Calculated properties

crystal  space group  functional  conventional cell volume (Z = 1) [Å³]  volume per atom [Å³]
monoclinic Na₃La₃Mo₂₀S₄₆  Pm, No. 6  r2SCAN+rVV10  1387  19.27